{"compound": "ZrMoGe", "space_group": "Pnma", "system": "(001) surface, 12.4 Å film", "method": "HSE12s", "work function [eV]": 4.21}
{"compound": "Ce2Ni3ZnSi4", "space_group": "P-4m2", "system": "(111) surface", "method": "r2SCAN meta-GGA", "work function [eV]": 3.65}
{"compound": "tetragonal TaAs", "space_group": "I41md", "system": "(1 1 0) surface", "method": "r2SCAN meta-GGA", "work function [eV]": 4.13}
{"compound": "LaPt2In7", "space_group": "I4/mmm", "system": "(101) surface, ending in half a plane of In over In and In", "method": "r2SCAN meta-GGA", "work function [eV]": 4.22}
{"compound": "Ta3V2B12", "space_group": "P6/mmm", "system": "(0001) surface", "method": "r2SCAN meta-GGA", "work function [eV]": 6.43}
{"compound": "Pd3AgTe", "space_group": "P21/m", "system": "(010) surface, 7.1 Å film", "method": "r2SCAN+SOC", "work function [eV]": 4.77}
{"compound": "orthorhombic CrRu3", "space_group": "Pmmn", "system": "(0 0 1) surface, 4.6 Å film", "method": "DFT (PBEsol)", "work function [eV]": 4.94}
{"compound": "orthorhombic Fe5B6", "space_group": "Cmmm", "system": "(1 3 1) surface", "method": "r2SCAN+rVV10", "work function [eV]": 5.05}
{"compound": "Ca6Al7O16", "space_group": "I-43d", "system": "(110) surface, ending in O over CaAlO, CaO, half a plane of O and Al", "method": "r2SCAN meta-GGA", "work function [eV]": 2.93, "expt.": "Ca6Al7O16 (C12A7 electride, I-43d): work function = 2.4 eV"}
{"compound": "Heusler Pd2HfSn", "space_group": "Fm-3m", "system": "(1 0 0) surface, a half layer of Pd termination above HfSn", "method": "r2SCAN meta-GGA", "work function [eV]": 4.30}
{"compound": "LiTaO3", "space_group": "Cmcm", "system": "(010) surface, 7.5 Å film", "method": "DFT-LDA", "work function [eV]": 5.64}
{"compound": "Ni2Zn3Ge", "space_group": "Fd-3m", "system": "(110) surface, ending in Ni2Zn2Ge over NiZn2", "method": "r2SCAN meta-GGA", "work function [eV]": 4.60}